First-principles data

monoclinic SrCaNd2Co4 (No. 6), (001) face by r2SCAN → surface energy γ 0.40 J/m2
monoclinic Ca3Si2P4 (No. 14) by r2SCAN → strongest infrared line wavenumber 469 1/cm, integrated IR intensity (strongest peak) 618 km/mol, ΣI_IR 5095 km/mol, largest ωLO among the polar modes 516 1/cm
monoclinic Ba2ZnSbN (No. 11) by r2SCAN+SOC (remark: The undoped crystal's own electrons and holes change the coefficient by 10 μV/K or more up to 10¹⁸ per cm³ at 600 K and up to 10¹⁹ at 900 K, and the second set's often at heavier doping and lower temperature too. Those values hang on the gap, and on giving electrons and holes the same relaxation time. r2SCAN usually makes a gap too narrow. HSE06 gives these bands a gap of 0.96 eV) → Seebeck coefficient S of the undoped material at room temperature along the principal axis of lowest conductivity -123 μV/K, Seebeck coefficient S of the undoped material at 600 K along the principal axis of lowest conductivity -182 μV/K, Seebeck coefficient S of the undoped material at 900 K along the principal axis of lowest conductivity -186 μV/K
tetragonal In2SnTe4 (No. 82) by r2SCAN+rVV10 shifted to the HSE06 gap → calculated onset energy in excess of the band gap Eg 0.60 eV, photon energy hν at the 10 per micron onset of direct absorption 1.56 eV, direct optical absorption coefficient α at λ = 589 nm 14 per μm, ideal PCE at 0.5 μm absorber thickness (direct transitions only) 14.0 %